DFT results

Formula; Space group; Method; Cell volume V [Å³]; Number of formula units Z; Volume per atom [Å³]
Be3Hg2ZnS6; P3m1; GGA-PBEsol; 219.5; 1; 18.29